Simulation summary

At the PySCF (B3LYP, small basis) level, BCl3, 100 °C shows a reaction energy ΔE on oxide of -0.56 eV, a log10 of the selectivity ratio in favor of oxide of -3.69, a log10 of the precursor exposure needed to coat the hole, in Pa·s of 3.62 and a log10(coated area/total area) for the slower surface of -3.20.